Simulation summary

## Ca₃HgCl₈ [R3̄m]
r2SCAN+rVV10 results
electron eff. mass (ab plane): 0.50 m₀
electron mass parallel to the c-axis: 0.74 m₀

## KTl3Pu2Se6 [C2/m]
r2SCAN+rVV10 results
effective mass of electrons along the crystallographic b axis: 11 m₀
effective mass of electrons at an angle of 6° to the normal of the (100) plane: 18 m₀

## NaMgTiCl₆ [C2/c]
r2SCAN+U results
a-axis electron effective mass: 5.5 m₀
effective mass of electrons along the crystallographic b axis: 7.4 m₀

## ErYO₂Se [P3m1]
DFT (r2SCAN) results
electron eff. mass (ab plane): 0.60 m₀
electron mass parallel to the c-axis: 0.80 m₀